Calculated properties

r²SCAN predicts that the (11-20) surface of PuRu3B2 [P6/mmm] (ending in PuRuB2 over 2 Ru and, on the other side, ending in 2 Ru over PuRuB2) has a mean surface energy of 2.38 J/m² and a mean tensile surface stress averaged over directions of 0.8 N/m.